{"compound": "ordered AgInTe0.5Se1.5", "space_group": "C2, no. 5", "method": "r2SCAN+rVV10 shifted to the HSE06 gap", "calculated onset above band gap [eV]": 0.11, "onset of direct absorption at 10 per μm [eV]": 2.25, "direct absorption at 589 nm [per μm]": 8.6, "efficiency of an ideal solar cell 0.5 μm thick by direct absorption [%]": 27.9}
{"compound": "Ga3CuAs2Te2", "space_group": "P-4m2, no. 115", "system": "at a temperature of 300 K", "method": "r2SCAN+rVV10", "median free path (heat carriers) [nm]": 98, "median speed (heat carriers) [km/s]": 2.1, "median lifetime (heat carriers) [ps]": 50}
{"compound": "Ag3TlCl2F6", "space_group": "C2/m, no. 12", "method": "HSE06", "sizes of the largest moments within atomic spheres (Ag) [μB]": 0.43, "sizes of the largest moments within atomic spheres (Cl) [μB]": 0.23}
{"compound": "Ag2CdZn3Ga2S8", "space_group": "P1", "method": "r2SCAN", "remark": "signs depend on the cell's orientation", "second-harmonic coefficient (d16) [pm/V]": -0.22, "second-harmonic coefficient (d23) [pm/V]": 0.19, "second-harmonic coefficient (d14) [pm/V]": 0.18, "second-harmonic coefficient (d33) [pm/V]": 0.01}
{"compound": "Ni7Fe2Y3", "space_group": "R-3m, no. 166", "method": "r2SCAN", "log moment slope with log volume": 0.90, "hydrostatic bulk modulus [GPa]": 131}
{"compound": "MgYbK2As2", "space_group": "P-4m2, no. 115", "method": "HSE06", "calculated band gap [eV]": 1.3}
{"compound": "YZn (110) [Pm-3m] on a CaSc2O4 (101) [Pnma] substrate", "method": "r2SCAN+rVV10 with HSE06 band edges", "remark": "this method failed a lab check: a barrier's change between two metals on one substrate", "electron barrier [eV]": 0.78, "hole barrier [eV]": 4.42}
{"compound": "TeAt3", "space_group": "C2/m, no. 12", "method": "HSE06", "calculated band gap [eV]": 1.4}
{"compound": "AlCuPd2", "space_group": "P4/mmm, no. 123", "method": "r2SCAN", "width of hyperbolic range [eV]": 0.00, "mean interband ε2 from 800 to 2500 nm": 43}
{"compound": "VMn2Al3", "space_group": "P4mm", "method": "r2SCAN with spin–orbit coupling", "orbital moments (spins along c, V) [μB]": -0.019, "orbital moments (spins along a, V) [μB]": -0.019}
{"compound": "Ni3Fe", "space_group": "Pmmn, no. 59", "system": "V(Ni)^{0} defect, Wyckoff position 2b (0.25, 0.75, 0.17), in the Ni-rich limit", "method": "r2SCAN", "unrelaxed formation energy [eV]": 1.61, "change of net moment [μB]": -1}
{"compound": "SnFeRu2", "space_group": "Fm-3m, no. 225", "method": "r2SCAN", "sizes of spin moments (with spin-orbit coupling, Ru) [μB]": 0.55, "sizes of spin moments (with spin-orbit coupling, Fe) [μB]": 3.35, "net spin moment (with spin-orbit coupling) [μB per formula unit]": 4.34}
{"compound": "GeP2Se6", "space_group": "R3, no. 146", "system": "electrons", "method": "HSE06 with spin–orbit coupling", "highest power factor over relaxation time (with a coefficient of at least 100 microvolt per K, 300 K) [×10¹⁰ W/(m K² s)]": 1.8, "highest power factor over relaxation time (with a coefficient of at least 100 microvolt per K, 600 K) [×10¹⁰ W/(m K² s)]": 20}
{"compound": "SrGa2P2", "space_group": "P63/mmc", "method": "r2SCAN", "vibrational free energy (50 K) [meV/atom]": 36, "vibrational free energy (100 K) [meV/atom]": 33, "vibrational free energy (200 K) [meV/atom]": 17, "vibrational free energy (298 K) [meV/atom]": -10, "vibrational free energy (600 K) [meV/atom]": -134, "vibrational free energy (1000 K) [meV/atom]": -357}
{"compound": "MgSiAsP", "space_group": "I212121", "method": "r2SCAN shifted to the HSE06 gap", "refractive index at long wavelengths": 2.85, "electronic permittivity": 8.12, "refractive index at 589 nm": 3.15, "birefringence at long wavelengths": 0.034, "birefringence at 589 nm": 0.073, "onset of direct absorption at 1 per μm [eV]": 2.68}
{"compound": "Ca5AuZn2", "space_group": "I4/mcm", "method": "r2SCAN", "remark": "metallic, and in good metals electrons carry most of the heat", "bulk over shear modulus": 2.60, "longitudinal sound speed [km/s]": 3.65, "transverse sound speed [km/s]": 1.84, "mean sound speed [km/s]": 2.07, "Debye temperature [K]": 201, "minimum lattice thermal conductivity [W/(m K)]": 0.44}
{"compound": "AlPdY", "space_group": "Pbcm, no. 57", "method": "r2SCAN", "volume [Å³/atom]": 20}
{"compound": "Ir3Ge7 (100) [Im-3m] with a TiAl3 (001) [I4/mmm] overlayer", "method": "r2SCAN+rVV10", "work of separation [J/m²]": 2.84, "shortest distance across [Å]": 2.37, "contact potential [eV]": -0.19}
{"compound": "SrAs2O4", "space_group": "C2, no. 5", "method": "r2SCAN+rVV10", "energy above hull [meV/atom]": 13, "cohesive energy [eV/atom]": 4.78, "density [g/cm³]": 4.08}
{"compound": "CeLiO2", "space_group": "P4/mmm, no. 123", "method": "r2SCAN", "formation energy [eV/atom]": -2.9}
{"compound": "Cu2CaO4", "space_group": "Pmna, no. 53", "method": "r2SCAN", "quadrupole coupling size (Cu) [MHz]": 50.7, "highest NQR line (Cu) [MHz]": 25.3}
{"compound": "lacunar spinel Mo4AlS8", "space_group": "F-43m, no. 216", "system": "(111) facet, terminated by Mo over 3 S, from the bulk band edges", "method": "HSE06", "surface electron affinity [eV]": 2.8}
{"compound": "Au3CsS2", "space_group": "P-3m1, no. 164", "method": "r2SCAN+rVV10", "hole mass (in the ab plane) [m_e]": 0.45, "hole mass (along c) [m_e]": 1.4}
{"compound": "P4/nmm CaHI(001) on R-3m Ba3P2O8(0001)", "method": "r2SCAN+rVV10", "work of separation [J/m²]": 0.217, "shortest distance across [Å]": 3.68, "interface dipole [eV]": 0.357}
{"compound": "CoCu9O5", "space_group": "P2/c, no. 13", "method": "HSE06", "calculated least direct gap [eV]": 1.67}
{"compound": "K4CuAgSb2", "space_group": "C2/m", "method": "r2SCAN+rVV10", "elastic constant (C46) [GPa]": -0.6}
{"compound": "ordered Hf0.5Ti0.5Sb0.5P0.5", "space_group": "P63mc, no. 186", "method": "r2SCAN", "states at Fermi level with spin-orbit coupling [per eV per atom]": 0.26}
{"compound": "Mg31ZnO32", "space_group": "P4/mmm", "method": "r2SCAN", "shear modulus [GPa]": 133, "Young's modulus [GPa]": 315}
{"compound": "La4N2Te2S", "space_group": "C2/m", "method": "HSE06 with spin–orbit coupling", "undoped Seebeck coefficient with scattering by density of states (600 K) [μV/K]": 370, "undoped Seebeck coefficient with scattering by density of states (900 K) [μV/K]": 122}
{"compound": "AuLaCaTe3", "space_group": "Cmcm, no. 63", "method": "r2SCAN+rVV10", "quadrupole coupling size (La) [MHz]": 10.2, "highest NQR line (La) [MHz]": 2.08}
{"compound": "Sc2CrGa3", "space_group": "P63/mmc", "method": "r2SCAN", "interband ε2 (3 eV)": 13, "interband ε2 (5 eV)": 13}
{"compound": "Bi3Ba6O2", "space_group": "I4/mmm, no. 139", "method": "r2SCAN, from the optical spectrum", "plasma energy of the free electrons [eV]": 1.60}